First-principles data

Co2AlSi2 [P-3m1], -3% biaxial strain in the (0001) plane / DFT (r2SCAN) / strain component in the direction normal to (0001): 1.832 %